Simulation summary

According to MS1, SrGeS₂ in #6 has a formation energy per atom of -1.26 eV atom⁻¹.
According to r²SCAN, CaMg₂In in #59 has a Drude plasma frequency of 3.72 eV, a v_F,rms of 6.32 ×10⁵ m/s, an interconnect figure of merit ρλ of 24.0 ×10⁻¹⁶ Ω m², a smallest principal plasma frequency of 3.21 eV, a highest plasma frequency ω_p in any direction of 4.49 eV and a best-axis ρλ of 18.4 ×10⁻¹⁶ Ω m².